{"formula": "Li2MgSnSe4", "sg": "I-42m", "xc": "r2SCAN+rVV10", "cell volume [Å³]": 402.6, "number of formula units Z": 2}
{"formula": "YGaCl4", "sg": "C2/m", "xc": "r2SCAN+rVV10", "unit cell volume [Å³]": 343.7, "number of formula units Z": 2}
{"formula": "GeSSe", "sg": "P3m1", "xc": "PBE+D3(BJ)", "cell volume (3 atoms) [Å³]": 62.05}
{"formula": "Ti4Cd3", "sg": "P6/mmm", "xc": "SevenNet-0 (machine-learned potential)", "cell volume V (Z = 1) [Å³]": 131.6}
{"formula": "MgCu2SnSSe3", "sg": "Cm", "xc": "PET-OMat-S (machine-learned potential)", "unit-cell volume [Å³]": 379.3, "number of formula units Z": 2}
{"formula": "Ca2GeB2O7", "sg": "P-42_1m", "xc": "r2SCAN meta-GGA", "unit-cell volume (Z = 2) [Å³]": 252.7}
{"formula": "WAsF", "sg": "P-6m2", "xc": "rev-vdW-DF2", "cell volume (6 atoms) [Å³]": 94.80, "volume per atom [Å³]": 15.80}
{"formula": "cubic NbC", "xc": "r2SCAN meta-GGA", "conventional cell volume (8 atoms) [Å³]": 90.00, "volume per atom [Å³]": 11.25}
{"formula": "Al4PAs3", "sg": "Pmm2", "xc": "DFT (PBEsol)", "unit cell volume [Å³]": 178.2, "number of atoms in the cell": 8}
{"formula": "Cs2GeSbAs", "sg": "P-1", "xc": "r2SCAN+rVV10", "cell volume (Z = 2) [Å³]": 385.1}
{"formula": "ScAgGa", "sg": "P-6m2", "xc": "r2SCAN meta-GGA", "unit cell volume [Å³]": 55.16, "number of formula units Z": 1}
{"formula": "LaIrPt", "sg": "Imma", "xc": "HSE06 hybrid DFT", "volume of the conventional unit cell (Z = 4) [Å³]": 230.4, "volume per atom [Å³]": 19.20}
{"formula": "IrBrCl2", "sg": "C2/m", "xc": "r2SCAN+rVV10", "conventional cell volume (Z = 4) [Å³]": 374.9}
{"formula": "B20 CoGe", "sg": "P2_13", "xc": "r2SCAN meta-GGA", "unit cell volume (Z = 4) [Å³]": 99.56}
{"formula": "Sn4Si", "sg": "R-3m", "xc": "r2SCAN meta-GGA", "volume of the conventional unit cell (hexagonal axes) [Å³]": 961.5, "number of atoms in the cell": 30}
{"formula": "Bi2Cu2Se5", "sg": "P-3m1", "xc": "r2SCAN+rVV10", "cell volume (Z = 7) [Å³]": 1561, "volume per atom [Å³]": 24.77}
{"formula": "B4 MgO", "xc": "DFT (PBE)", "volume of the unit cell (Z = 2) [Å³]": 48.56, "volume per atom [Å³]": 12.14}
{"formula": "SiOSe3", "sg": "P3_1", "xc": "r2SCAN+rVV10", "volume of the conventional unit cell [Å³]": 402.1, "number of atoms in the cell": 15}
{"formula": "Tl4SSe", "sg": "P-1", "xc": "DFT (PBEsol)", "unit-cell volume [Å³]": 180.3, "number of atoms in the cell": 6}
{"formula": "In2AlBSb4", "sg": "Cm", "xc": "DFT (PBEsol)", "cell volume (16 atoms) [Å³]": 457.3}
{"formula": "NaCuO", "sg": "I4/mmm", "xc": "HSE06 hybrid DFT", "unit-cell volume [Å³]": 366.7, "number of formula units Z": 8}
{"formula": "KO4Cl", "sg": "F-43m", "xc": "SevenNet-0+D3(BJ) (machine-learned potential)", "volume of the unit cell [Å³]": 419.7, "number of formula units Z": 4}
{"formula": "LaYRu2Co2B4", "sg": "C222", "xc": "CHGNet 0.3.0 (machine-learned potential)", "volume of the conventional unit cell (20 atoms) [Å³]": 271.7, "volume per atom [Å³]": 13.58}
{"formula": "GeS", "sg": "R3m", "xc": "SCAN", "volume of the conventional unit cell (hexagonal axes, Z = 3) [Å³]": 121.8}
{"formula": "FeSi", "sg": "Pm-3m", "xc": "MACE-MPA-0 (machine-learned potential)", "unit-cell volume (2 atoms) [Å³]": 20.34, "volume per atom [Å³]": 10.17}
{"formula": "Ge5Si4C", "sg": "R3m", "xc": "DFT (PBEsol)", "unit cell volume (hexagonal axes, Z = 3) [Å³]": 580.1}
{"formula": "V2Ge2N", "sg": "P6_3/mmc", "xc": "r2SCAN meta-GGA", "cell volume V (10 atoms) [Å³]": 130.5, "volume per atom [Å³]": 13.05}
{"formula": "WTiSi3C5", "sg": "P3m1", "xc": "SCAN+rVV10", "unit cell volume (Z = 1) [Å³]": 113.5}
{"formula": "Pb3S2I2", "sg": "C2/m", "xc": "r2SCAN meta-GGA", "unit cell volume (14 atoms) [Å³]": 500.4}
{"formula": "YScIr6B", "sg": "F-43m", "xc": "TM", "unit-cell volume [Å³]": 528.0, "number of formula units Z": 4}
{"formula": "GdAl2GaO6", "sg": "Cm", "xc": "DFT (PBEsol)", "volume of the unit cell [Å³]": 231.7, "number of atoms in the cell": 20}
{"formula": "Mg8Be8PbSn15P32", "sg": "P-4", "xc": "r2SCANh", "unit cell volume (64 atoms) [Å³]": 1424}